First-principles data

At the r²SCAN+U level, CaCoF₆Na (C2, monoclinic) shows an atomic volume of 13.6 Å³ per atom.
According to r2SCAN meta-GGA, Ag₄Au₈Si (Pmm2, orthorhombic) has a ρλ along the worst axis of 21.9 ×10⁻¹⁶ Ω m².
According to r²SCAN+D3(BJ), Bi₂CaO₆Zr (R3, rhombohedral) has a CBM effective mass of 0.92 m0.
According to r²SCAN with HSE06 band edges, a VPt₃ contact to 6H-SiC(0001̄) (remark: this method failed its lab check) has a φBn of 0.91 eV and a φBp of 2.00 eV.